Formula & Space group & Method & CIE L* & CIELAB red-green coordinate a* & CIE 1976 b* coordinate & Metric chroma C*_ab \\
\hline
HfSiAs & P4/nmm & r²SCAN & 72 & -2 & -6 & 7 \\
intermetallic Sc4PdZn2Al & R-3m & r²SCAN & 75 & 2 & 4 & 4 \\